- NiCoP4O12 (C2/c): r2SCAN+U bulk over shear modulus 1.73, longitudinal sound speed 6.12 km/s, transverse sound speed 3.50 km/s, mean sound speed 3.89 km/s, Debye temperature 509 K, minimum lattice thermal conductivity 1.4 W/(m K)
- Ca3Pd2Pt (P4/mmm): r2SCAN meta-GGA (remark: metallic, and in good metals electrons carry most of the heat) bulk over shear modulus 2.59, longitudinal sound speed 3.83 km/s, transverse sound speed 1.93 km/s, mean sound speed 2.17 km/s, Debye temperature 233 K, minimum lattice thermal conductivity 0.56 W/(m K)